Calculated properties

* ZnPdZr6 (Pm-3): r²SCAN bulk modulus B0 108 GPa
* GaAl4N5 (R3m): HSE06 computed band gap 4.12 eV
* LuHAt2 (P6_3/mmc): PET-MAD-S 1.6+D3(BJ) (machine-learned potential) V/N 26.8 Å^3/atom
* orthorhombic yttrium orthoaluminate, at T = 300 K: r²SCAN third- to second-order force ratio F3/F2 in percent at classical thermal displacements 12, percent 4-phonon contribution to τ⁻¹ of heat-carrying phonons 3, percentage contribution of tunneling to thermal conductivity 5
* largely disordered Sr3Pt/HfO2 gate stack, interfacial oxygen 2 nm⁻²: r²SCAN with HSE06 band edges (remark: a learned potential made the glass; doubtful) Schottky barrier height for holes 4.613 eV
* DyInSe2 (R-3m): r²SCAN V/N 28.3 Å^3/atom
* La2CoHfO6 (P21/c), at 300 K: r²SCAN+U κL along a 4.2 W/m-K, lattice thermal conductivity along the b axis 3.3 W/m-K, LTC along the c-axis 4.0 W/m-K
* GaCuCaBaO3S (P4/nmm): HSE06+D3 computed band gap 2.46 eV
* Cu3AgNi (Imm2), (001) biaxial strain, ε = +3%: EAM (force field) lowest zone-centre optic mode frequency (negative when imaginary) 82.84 1/cm
* SrBa4Sb3O12 (Im-3m): r²SCAN number of 2p electrons per oxygen atom in filled states 5.1, centroid of the occupied O 2p PDOS (EF = 0) -5.08 eV
* AlCdLa3S7 (P6_3): r²SCAN elastic stiffness C11 103 GPa, elastic stiffness C12 36.4 GPa, elastic stiffness C13 46.8 GPa, elastic stiffness C33 62.7 GPa, elastic stiffness C44 36.0 GPa
* Pr4Si3S12 (R3c), at T = 600 K: r²SCAN wavenumber below which vibrational modes carry 50% of the heat current 40 1/cm, wavenumber below which vibrational modes carry 90% of the heat current 142 1/cm
* Y6CrGe2S14 (P1): r²SCAN shear elastic modulus 29.1 GPa, E-modulus 76.0 GPa, Poisson coefficient 0.30, ρ 4.03 g/cm^3, bulk modulus under hydrostatic loading 61.4 GPa, universal anisotropy factor AU 2.3
* tellurium in aluminum at 600 K: r²SCAN grain boundary segregation free energy -1.05 eV, ΔE_seg (deepest site) -1.28 eV, solute misfit volume 14.3 Å^3
* Al3FeHf2 (R-3m): r²SCAN Fe–Al nearest-neighbor distance 2.58 angstrom, Hf–Al nearest-neighbor distance 3.00 angstrom
* SrLaAu3 (Cmcm): r²SCAN strontium electric field gradient (Vzz) 1.89 ×10²¹ V/m², Sr quadrupolar asymmetry parameter ηQ 0.54, Sr quadrupolar coupling magnitude 14.0 MHz, Sr NQR frequency ν_NQR (highest line) 2.27 MHz, lanthanum electric field gradient (Vzz) -2.86 ×10²¹ V/m²
* Cr2La2CSi2 (I4/mmm), neutral V_Cr, 35-atom cell, chemical potentials of the pure elements: r²SCAN formation energy E_f 2.01 eV
* Pm-3m Ca3PN(110) on top of Pm-3m SrTiO3(110): r²SCAN+rVV10 with HSE06 band edges VBO (film − the substrate) 3.06 eV, CBO (film − the substrate) 1.34 eV
* TaScPtO6 (P4_2nm): r²SCAN mh* (ab plane) 2.0 m_0, mh* (∥ c) 26 m_0
* Bi2TlK3S6 (C2/m): r²SCAN+rVV10 shifted to the HSE06 gap computed absorption threshold measured from the band-gap energy 0.29 eV, direct absorption onset at α = 10 μm⁻¹ 2.36 eV, direct optical absorption coefficient α at λ = 589 nm 0.035 per μm, photovoltaic efficiency limit of a 0.5 μm film from direct optical transitions 15.9 %
* P6_3/mmc BN(0001) on top of P-3m1 BaMg2Bi2(0001): r²SCAN+rVV10 with HSE06 band edges VBO (film − the substrate) -3.61 eV, CBO (film − the substrate) 1.33 eV
* NbF4 (I4/mmm), +3% biaxial strain in the (001) plane: r²SCAN+D3(BJ) V/N 13.9 Å^3/atom
* Bi5SbS2Te7 (Cm), sheet, 1 layer: rVV10 surface electron affinity χ 4.73 eV
* Ir3Mo (Pm-3m): PBEsol electron-phonon coupling parameter 0.467, electron mean free path λ (300 K) 5.591 nm
* Ti2Sc2O7 (Fd-3m): r²SCAN ρ 4.20 g/cm^3, cohesive energy 6.88 eV/atom
* NbRhNi (I4mm), on the lattice of NbRhAu: r²SCAN computed band gap 0.00 eV
* Ga7As4Sb3 (R3m): PET-OMat-S+D3(BJ) (machine-learned potential) single-crystal elastic constant C44 29.49 GPa, VRH Poisson's ratio 0.262, hardness (Vickers, empirical estimate) 4.889 GPa, aggregate compressional wave velocity VP 4.320 km s⁻¹, polycrystalline transverse sound velocity 2.454 km s⁻¹, Debye temperature (elastic) 276.2 K
* InCd2AgSe4 (I-42m), Sr_Ag, in the growth environment that most promotes this defect: r²SCAN+rVV10 with HSE06 band edges ΔEf(q = +1) with the Fermi energy at the VBM 0.42 eV, ΔEf(q = 0) with the Fermi energy at the VBM 1.60 eV
* CuHfMg14 (Amm2): r²SCAN electron population outside the atomic regions per formula unit 1.28
* ZnPt4Co (P4/mmm): PET-OMat-S (machine-learned potential) VRH shear modulus G 75.74 GPa, Young's modulus (Voigt–Reuss–Hill average) 201.8 GPa, single-crystal elastic constant C11 355.6 GPa, single-crystal elastic constant C12 101.4 GPa, single-crystal elastic constant C13 158.2 GPa, single-crystal elastic constant C33 264.3 GPa
* InAu2Er2 (P4/mbm): r²SCAN CIELAB lightness 79, a* coordinate in CIELAB color space 11, chroma (C*ab) 14
* Bi4Te3Se3 (Cm), p-type transport: r²SCAN with spin–orbit coupling (remark: The undoped crystal's own electrons and holes change the coefficient by 10 μV/K or more up to 10¹⁸ per cm³ at 300 K, up to 10¹⁹ at 600 K and up to 10²⁰ at 900 K, and the second set's often at heavier doping and lower temperature too. Those values, of which some even have their sign reversed, hang on the gap, and on giving electrons and holes the same relaxation time. r2SCAN usually makes a gap too narrow. HSE06 gives these bands a gap of 0.21 eV) maximum PF/τ at 300 K 17 ×10¹⁰ W/(m K² s), maximum PF/τ at 600 K 31 ×10¹⁰ W/(m K² s), maximum PF/τ at 900 K 40 ×10¹⁰ W/(m K² s)